* monoclinic EuGa (C2/m, no. 12): r²SCAN width of the photon-energy range with hyperbolic dispersion 0.00 eV, mean imaginary dielectric constant ε₂ due to interband transitions at wavelengths of 800 to 2500 nm 33
* orthorhombic PdTe2 (Cmce, no. 64): r2SCAN+rVV10 width of the photon-energy range with hyperbolic dispersion 0.00 eV, mean imaginary dielectric constant ε₂ due to interband transitions at wavelengths of 800 to 2500 nm 43
* hexagonal YIrZn (P-62m, no. 189): r²SCAN width of the photon-energy range with hyperbolic dispersion 0.00 eV, mean imaginary dielectric constant ε₂ due to interband transitions at wavelengths of 800 to 2500 nm 40
* monoclinic YZn2Al3 (C2/m, no. 12): r²SCAN width of the photon-energy range with hyperbolic dispersion 0.00 eV, mean imaginary dielectric constant ε₂ due to interband transitions at wavelengths of 800 to 2500 nm 55
* tetragonal Sr2Zn5Al3 (P-4m2, no. 115): r²SCAN width of the photon-energy range with hyperbolic dispersion 0.00 eV, mean imaginary dielectric constant ε₂ due to interband transitions at wavelengths of 800 to 2500 nm 30
* tetragonal ZrPdGa2 (P4/mmm, no. 123): r²SCAN width of the photon-energy range with hyperbolic dispersion 0.00 eV, mean imaginary dielectric constant ε₂ due to interband transitions at wavelengths of 800 to 2500 nm 29
* orthorhombic Ca2MgIr2Al (Ibam, no. 72): r²SCAN width of the photon-energy range with hyperbolic dispersion 0.00 eV, mean imaginary dielectric constant ε₂ due to interband transitions at wavelengths of 800 to 2500 nm 34
* monoclinic Ag2AuZn7 (Cm, no. 8): r²SCAN width of the photon-energy range with hyperbolic dispersion 0.00 eV, mean imaginary dielectric constant ε₂ due to interband transitions at wavelengths of 800 to 2500 nm 44
* tetragonal Co2NiZn (P4mm, no. 99): r²SCAN width of the photon-energy range with hyperbolic dispersion 0.00 eV, mean imaginary dielectric constant ε₂ due to interband transitions at wavelengths of 800 to 2500 nm 68
* hexagonal SrPd3Ag2 (P6/mmm, no. 191): r²SCAN width of the photon-energy range with hyperbolic dispersion 0.00 eV, mean imaginary dielectric constant ε₂ due to interband transitions at wavelengths of 800 to 2500 nm 22
* ScNb5 (Cmmm): r²SCAN width of the photon-energy range with hyperbolic dispersion 0.00 eV, mean imaginary dielectric constant ε₂ due to interband transitions at wavelengths of 800 to 2500 nm 63
* trigonal Pt6CuZn10 (P-31m, no. 162): r²SCAN width of the photon-energy range with hyperbolic dispersion 0.00 eV, mean imaginary dielectric constant ε₂ due to interband transitions at wavelengths of 800 to 2500 nm 51
* tetragonal La6Au3N2 (I4/mmm, no. 139): r²SCAN width of the photon-energy range with hyperbolic dispersion 0.00 eV, mean imaginary dielectric constant ε₂ due to interband transitions at wavelengths of 800 to 2500 nm 32
* Ca2RhIn6 (P-3m1): r²SCAN width of the photon-energy range with hyperbolic dispersion 0.00 eV, mean imaginary dielectric constant ε₂ due to interband transitions at wavelengths of 800 to 2500 nm 55
* orthorhombic YPd5Ga7 (Imm2, no. 44): r²SCAN width of the photon-energy range with hyperbolic dispersion 0.00 eV, mean imaginary dielectric constant ε₂ due to interband transitions at wavelengths of 800 to 2500 nm 53
* PdCuSi (P4/nmm): r²SCAN width of the photon-energy range with hyperbolic dispersion 0.00 eV, mean imaginary dielectric constant ε₂ due to interband transitions at wavelengths of 800 to 2500 nm 39
* orthorhombic BiIn2Se4 (Imma, no. 74): r2SCAN+rVV10 width of the photon-energy range with hyperbolic dispersion 0.00 eV, mean imaginary dielectric constant ε₂ due to interband transitions at wavelengths of 800 to 2500 nm 2.2
* hexagonal CaLa2Si6 (P6/mmm, no. 191): r²SCAN width of the photon-energy range with hyperbolic dispersion 0.00 eV, mean imaginary dielectric constant ε₂ due to interband transitions at wavelengths of 800 to 2500 nm 42
* tetragonal Mg3PdGa12 (P4/mmm, no. 123): r²SCAN width of the photon-energy range with hyperbolic dispersion 0.00 eV, mean imaginary dielectric constant ε₂ due to interband transitions at wavelengths of 800 to 2500 nm 97
* monoclinic La2Ag2Al3 (C2/m, no. 12): r²SCAN width of the photon-energy range with hyperbolic dispersion 0.00 eV, mean imaginary dielectric constant ε₂ due to interband transitions at wavelengths of 800 to 2500 nm 40
* orthorhombic Sc5Ir6In (Immm, no. 71): r²SCAN width of the photon-energy range with hyperbolic dispersion 0.00 eV, mean imaginary dielectric constant ε₂ due to interband transitions at wavelengths of 800 to 2500 nm 67